magnesium zinc sulfide (MgZnS₂) (Pmn2₁, no. 31), for T = 300 K by r²SCAN => lattice contribution to the thermal conductivity along a within one grain of size 100 nm 8.9 W/m·K, b-axis lattice thermal conductivity of a single 100 nm grain 5.3 W/m·K, lattice thermal conductivity κL of an individual 100 nm crystallite along the c axis 7.4 W/m·K
Ca5Ga6O14 (Cmc21), at 300 K by r²SCAN => lattice contribution to the thermal conductivity along a within one grain of size 100 nm 1.8 W/m·K, b-axis lattice thermal conductivity of a single 100 nm grain 1.8 W/m·K, lattice thermal conductivity κL of an individual 100 nm crystallite along the c axis 1.9 W/m·K